DFT results

Crystal, Symmetry, Theory, Remark, Result
Z-phase TaCrN, "P4/nmm, No. 129", r²SCAN, -, cell volume V (6 atoms) 66.15 Å³
CdYCu, "P-62m, No. 189", PBEsol, -, cell volume V (9 atoms) 180.1 Å³
TlBiS2 (thallium bismuth sulfide), "R-3m, No. 166", PBE0, -, cell volume V (hexagonal axes) 328.0 Å³; number of atoms in the cell 12
hexagonal gadolinium oxide, "P-3m1, No. 164", MACE-MPA-0 (machine-learned potential), -, cell volume V 72.16 Å³; number of formula units Z 1
W2CoNi, "Pmmm, No. 47", SevenNet-0 (machine-learned potential), -, cell volume V 53.18 Å³; number of formula units Z 1
BeTe (beryllium telluride), "F-43m, No. 216", PBE, -, cell volume V 182.2 Å³; number of formula units Z 4
HfTaZnGa, "I-4m2, No. 119", LDA, -, cell volume V (8 atoms) 128.4 Å³; volume per atom 16.05 Å³
Ca6Sc2N2Bi3Sb, C2, GAM, -, cell volume V (Z = 2) 740.1 Å³; volume per atom 26.43 Å³
In3Sr, "P6_3/mmc, No. 194", PBEsol, -, cell volume V 219.6 Å³; number of formula units Z 2
InSbO4 (indium antimonate), "P-42_1m, No. 113", r2SCAN+rVV10, -, cell volume V 145.4 Å³; number of atoms in the cell 12; volume per atom 12.12 Å³
BaAg2O2, "I4_1/amd, No. 141", r²SCAN, -, cell volume V 370.8 Å³; number of atoms in the cell 20
Mn3Ge, "Pm-3n, No. 223", HSE06, doubtful, cell volume V 131.6 Å³; number of formula units Z 2
HfNb2WO8, Pmmm, PBEsol, -, cell volume V 141.0 Å³; number of formula units Z 1
KYSSe, "R3m, No. 160", TPSS, -, "cell volume V (hexagonal axes, 12 atoms) 333.1 Å³"
BAl4P4As, "I-4, No. 82", MACE-MPA-0 (machine-learned potential), -, cell volume V (Z = 2) 384.5 Å³; volume per atom 19.22 Å³
K2OsMoO6, "P4/mmm, No. 123", r²SCAN, -, cell volume V 118.6 Å³; number of formula units Z 1; volume per atom 11.86 Å³
LuCo2Si2, "I4/mmm, No. 139", r²SCAN, -, cell volume V 138.9 Å³; number of atoms in the cell 10
Nb2Cr3C2, "C2/m, No. 12", r²SCAN, -, cell volume V (14 atoms) 153.6 Å³
Ba3HfZrTiO9, "P3m1, No. 156", optB88-vdW, -, cell volume V (15 atoms) 214.2 Å³
Zn4Ge3Mo3O16, "Pmc2_1, No. 26", r²SCAN, -, cell volume V 554.3 Å³; number of atoms in the cell 52
Ca5Pd2Pt, "I4/mcm, No. 140", r²SCAN, -, cell volume V (32 atoms) 816.3 Å³
TlTiO(PO4), Pna21, HSE06, -, cell volume V (64 atoms) 893.4 Å³
Cs2CeIBr5, "Cm, No. 8", PBEsol, -, cell volume V (Z = 2) 686.2 Å³; volume per atom 38.12 Å³
Tb3Fe4Pb4, "Immm, No. 71", PBE, -, cell volume V 489.5 Å³; number of formula units Z 2
Y2Co3RuP4, "C222, No. 21", PET-OMat-S (machine-learned potential), -, cell volume V 285.4 Å³; number of formula units Z 2
AgRhTe2, "R-3m, No. 166", PBEsol, -, cell volume V (hexagonal axes) 319.8 Å³; number of formula units Z 3
LiCu2SbS4, "I-42m, No. 121", r²SCAN, -, cell volume V 321.2 Å³; number of atoms in the cell 16
WTi3SSe7, "P3m1, No. 156", GFN1-xTB (tight binding), doubtful: it relaxed to a cell whose proportions differ from the given one's by over 8%, cell volume V 224.7 Å³; number of formula units Z 1
RbKSrCr2O8, "R3m, No. 160", r2SCAN+rVV10, -, cell volume V (hexagonal axes) 587.6 Å³; number of formula units Z 3
InGaSb2, P3m1, PBEsol, -, cell volume V 125.5 Å³; number of formula units Z 1
AuScTe3, "P2/m, No. 10", r2SCAN+rVV10, -, cell volume V 146.8 Å³; number of atoms in the cell 5
Cs2AsSe2, "C2/m, No. 12", r2SCAN+rVV10, -, cell volume V (Z = 4) 769.0 Å³